Simulation summary

formula  symmetry  case  theory  remark  average electron effective mass [mₑ]
Na3TaF8  C2/c  +2% biaxial strain in the (100) plane, other dimensions held  DFT-PBEsol  doubtful  6.66